DFT results

Calculations on rhombohedral As2TeSe2 (space group R3m) with r2SCAN+rVV10 yield a band centre from the valence band top (filled shells, Te 5p) of -2.87 eV, an electrons per atom (filled shells, Se 4p) of 4.3 and a band centre from the valence band top (filled shells, Se 4p) of -2.93 eV. Calculations on orthorhombic BaLaCuSe3 (space group Pnma) with r2SCAN+rVV10 yield a band centre from the valence band top (filled shells, Cu 3d) of -1.56 eV, an electrons per atom (filled shells, Se 4p) of 5.0 and a band centre from the valence band top (filled shells, Se 4p) of -2.32 eV. With r2SCAN+rVV10, we obtain for monoclinic Rb2MgPu2Se6 (space group C2/m) a band centre from the valence band top (filled shells, Se 4p) of -1.67 eV. Calculations on tetragonal Ga2BiP (space group I-42d) with r2SCAN+rVV10 yield a band centre from the valence band top (filled shells, Bi 6p) of -2.62 eV, an electrons per atom (filled shells, P 3p) of 3.7 and a band centre from the valence band top (filled shells, P 3p) of -3.88 eV. With r2SCAN, we obtain for Li2Cu2US4 (space group C2/m) a band centre from the valence band top (filled shells, S 3p) of -3.96 eV. With r2SCAN+rVV10, we obtain for monoclinic Rb2CaSnBr6 (space group P21/c) a band centre from the valence band top (filled shells, Br 4p) of -1.92 eV. With r2SCAN+rVV10, we obtain for orthorhombic SrLaAuSe2S (space group Cmcm) a band centre from the valence band top (filled shells, Se 4p) of -2.13 eV, an electrons per atom (filled shells, S 3p) of 4.9 and a band centre from the valence band top (filled shells, S 3p) of -2.96 eV. With r2SCAN+rVV10, we obtain for monoclinic AcSeS (space group P21/c) a band centre from the valence band top (filled shells, S 3p) of -2.83 eV.